Simulation summary

* intermetallic Ta2Ru [P-3m1]: PBEsol+DMFT electronic heat capacity coefficient γ 2.850 mJ/(mol K²)
* NiPTe [P3m1]: PBEsol+DMFT electronic heat capacity coefficient γ 3.435 mJ/(mol K²)
* CaMn2NP [Cmcm]: PBEsol+DMFT electronic heat capacity coefficient γ 38.215 mJ/(mol K²)
* ThCr2Si2-type ScCo2Si2: PBEsol+DMFT electronic heat capacity coefficient γ 7.805 mJ/(mol K²)
* V4CN3 [Pmm2], at the lattice parameters of Ta4CN3: PBEsol+DMFT electronic heat capacity coefficient γ 24.064 mJ/(mol K²)
* InVSe2 (indium vanadium selenide) [P-6m2], (11-20) face, slab thickness = 6.6 Å: PBEsol+DMFT electronic heat capacity coefficient γ 9.136 mJ/(mol K²)
* YNi2SiP [I4mm], (100) surface, 3.9 Å film: PBEsol+DMFT (remark: doubtful: the k-mesh, or the interpolation on it, may be too coarse) electronic heat capacity coefficient γ 8.510 mJ/(mol K²)
* ZrTiAs2Te2 [Imm2]: PBEsol+DMFT electronic heat capacity coefficient γ 1.716 mJ/(mol K²)
* Ti2VS4Te2 [P3m1]: PBEsol+DMFT electronic heat capacity coefficient γ 28.674 mJ/(mol K²)
* intermetallic LiIrNiGa [Imm2]: PBEsol+DMFT electronic heat capacity coefficient γ 4.080 mJ/(mol K²)
* NiCuAg5Zn [Pmmm]: PBEsol+DMFT electronic heat capacity coefficient γ 11.496 mJ/(mol K²)
* SrRuO3 (strontium ruthenium oxide) [P6_3mc], at p = 5 GPa: PBEsol+DMFT electronic heat capacity coefficient γ 20.015 mJ/(mol K²) [experimental value: SrRuO3 (Pnma) at ambient pressure: Sommerfeld coefficient 33 mJ/(mol K²)]
* intermetallic Fe4IrAl5 [P4/mmm]: PBEsol+DMFT electronic heat capacity coefficient γ 45.81 mJ/(mol K²)
* Ti2VZn [P4/mmm]: PBEsol+DMFT electronic heat capacity coefficient γ 18.588 mJ/(mol K²)
* Ti5Te [Cmmm], (100) surface, 8.1 Å film: PBEsol+DMFT electronic heat capacity coefficient γ 26.412 mJ/(mol K²)
* intermetallic WRu2Zn [Fm-3m], at p = 2.5 GPa: PBEsol+DMFT electronic heat capacity coefficient γ 1.396 mJ/(mol K²)
* Ti4SiCN2 [Pmm2]: PBEsol+DMFT electronic heat capacity coefficient γ 7.144 mJ/(mol K²)
* intermetallic CoCuAl2 [P4/mmm], at the lattice parameters of TiCuAl2: PBEsol+DMFT electronic heat capacity coefficient γ 12.292 mJ/(mol K²)
* intermetallic Fe2PtAl3 [P4/mmm]: PBEsol+DMFT electronic heat capacity coefficient γ 17.928 mJ/(mol K²)
* Co3Si [Cmcm]: PBEsol+DMFT electronic heat capacity coefficient γ 43.92 mJ/(mol K²)
* ordered Ta0.2Nb0.8 [I4/m]: PBEsol+DMFT electronic heat capacity coefficient γ 3.643 mJ/(mol K²) [experimental value: Ta0.2Nb0.8 (alloy, Im-3m): Sommerfeld coefficient 7.25 mJ/(mol K²)]
* intermetallic Ti2W4MnCo [P2_1/m], periodic 2/2 multilayer: PBEsol+DMFT electronic heat capacity coefficient γ 29.568 mJ/(mol K²)
* PtNi7 [P-6m2], +1.5% uniaxial strain along [11-20], other dimensions held: PBEsol+DMFT electronic heat capacity coefficient γ 143.60 mJ/(mol K²)
* Nb3Ru2Mo [Amm2]: PBEsol+DMFT electronic heat capacity coefficient γ 13.200 mJ/(mol K²)
* Mo [Im-3m], uniaxial strain ∥ [110]: -1%: PBEsol+DMFT electronic heat capacity coefficient γ 1.516 mJ/(mol K²) [experimental value: unstrained Mo (Im-3m): Sommerfeld coefficient 1.83 mJ/(mol K²) (natural isotopic composition)]
* TiCoSi (titanium cobalt silicide) [P4/nmm]: PBEsol+DMFT electronic heat capacity coefficient γ 8.079 mJ/(mol K²)
* B11 TiAu: PBEsol+DMFT electronic heat capacity coefficient γ 2.944 mJ/(mol K²)
* RuCoSi (ruthenium cobalt silicide) [P4/nmm], (001)-plane biaxial strain: +1.5%: PBEsol+DMFT electronic heat capacity coefficient γ 13.989 mJ/(mol K²)
* intermetallic Sc5Co4Ga [P4/mmm], uniaxial strain ∥ [100]: +2.4%: PBEsol+DMFT electronic heat capacity coefficient γ 18.91 mJ/(mol K²)
* intermetallic Pd2PtNi5 [Cmmm]: PBEsol+DMFT electronic heat capacity coefficient γ 114.16 mJ/(mol K²)
* intermetallic ReCoIn [I4mm], at the lattice parameters of MnCoIn: PBEsol+DMFT electronic heat capacity coefficient γ 10.599 mJ/(mol K²)
* intermetallic CoCu2In2 [P3m1], at the lattice parameters of CoAu2In2: PBEsol+DMFT electronic heat capacity coefficient γ 22.275 mJ/(mol K²)